{"formula": "kotulskite (PdTe)", "xc": "rev-vdW-DF2", "min. optical phonon freq. at Γ (imag. as negative) [cm-1]": 85.12}
{"formula": "Ag5 Pt1", "sg": "Pmmm", "xc": "LDA", "min. optical phonon freq. at Γ (imag. as negative) [cm-1]": 40.57}